At the PBEsol level, RuSi$_{4}$TaTi$_{2}$ in Pmmm shows a cell volume of 113.6 Å³, a number of formula units Z of 1 and a volume per atom of 14.20 Å³.
At the HSE06 level, LaCoZn in P-6m2 (remark: doubtful: a missing or small moment may come from starting with too little spin, or none) shows a unit cell volume (3 atoms) of 61.81 Å³ and a volume per atom of 20.60 Å³.
At the r2SCAN level, N$_{4}$YZr$_{3}$ in Cmmm shows a conventional cell volume of 201.3 Å³ and a number of formula units Z of 2.
At the r2SCAN level, CaMgAu2 in P4/mmm shows a cell volume of 81.74 Å³ and a number of formula units Z of 1.
At the r²SCAN+rVV10 level, Hf2WSSe5 in P3m1 shows a cell volume V of 207.9 Å³ and a number of atoms in the cell of 9.
At the PBEsol level, AsLaSbZn$_{2}$ in P4/nmm shows a cell volume V of 219.3 Å³ and a number of atoms in the cell of 10.
At the vdW-DF3-opt2 level, Hf3Si4C7 in R3m shows a cell volume V (hexagonal axes, Z = 3) of 535.4 Å³ and a volume per atom of 12.75 Å³.
According to HSE06, Cr4Zn2CP in P-3m1 (remark: doubtful: it relaxed to a cell whose proportions differ from the given one's by over 8%) has a volume of the unit cell of 109.4 Å³ and a number of formula units Z of 1.
According to r2SCAN, MoAl3 in Fmmm has a cell volume V (Z = 4) of 238.3 Å³.
According to PBEsol, gallium fluoride in R$\bar{3}$m (remark: doubtful: two programs disagree under PBEsol) has a volume of the unit cell (hexagonal axes, 12 atoms) of 161.9 Å³ and a volume per atom of 13.49 Å³.
At the HSE06 level, MgP2 in I4122 shows a unit cell volume of 256.7 Å³ and a number of formula units Z of 4.
According to LDA, AsGa$_{3}$P$_{3}$Sb in R3m has a unit-cell volume (hexagonal axes) of 538.3 Å³ and a number of formula units Z of 3.
According to PET-OMat-S (machine-learned potential), Bi$_{2}$MgTiZr$_{2}$ in Immm has a volume of the unit cell of 276.2 Å³ and a number of atoms in the cell of 12.
At the r²SCAN+rVV10 level, CdIn$_{4}$MnS$_{8}$ in P$\bar{4}$ shows a volume of the conventional unit cell of 349.9 Å³, a number of atoms in the cell of 14 and a volume per atom of 24.99 Å³.
At the PBE level, Cr$_{3}$N$_{4}$Zr in R$\bar{3}$m shows a unit cell volume (hexagonal axes, Z = 3) of 234.8 Å³.
According to vdW-DF-cx, orthorhombic BaNi$_{2}$P$_{4}$ has a volume of the conventional unit cell of 246.5 Å³, a number of formula units Z of 2 and a volume per atom of 17.61 Å³.
According to r2SCAN, Cu$_{31}$Ga$_{14}$Zn$_{6}$ in R3m has a unit-cell volume (hexagonal axes) of 1955 Å³ and a number of formula units Z of 3.
According to rVV10, C4H5NO4S in P-1 has a unit cell volume of 297.7 Å³ and a number of atoms in the cell of 30.
According to HSE06, cadmium diarsenide in P4$_{1}$2$_{1}$2 has a volume of the unit cell (Z = 8) of 661.5 Å³ and a volume per atom of 27.56 Å³.
At the LDA level, CuSnO2 in P4mm shows a volume of the conventional unit cell of 57.56 Å³, a number of atoms in the cell of 4 and a volume per atom of 14.39 Å³.
According to HISS, MoNbPt$_{4}$ in Pmmm has a conventional cell volume of 90.76 Å³, a number of atoms in the cell of 6 and a volume per atom of 15.13 Å³.
According to r2SCAN, CP$_{4}$Si$_{2}$ in Aea2 has a conventional cell volume of 588.9 Å³, a number of formula units Z of 4 and a volume per atom of 21.03 Å³.
According to vdW-DF-cx, TaNbS2Cl2 in P3m1 has a volume of the conventional unit cell of 113.9 Å³, a number of formula units Z of 1 and a volume per atom of 18.99 Å³.
According to PBEsol, N$_{3}$Nb$_{2}$Ti$_{2}$ in C2/m has a conventional cell volume of 155.0 Å³ and a number of formula units Z of 2.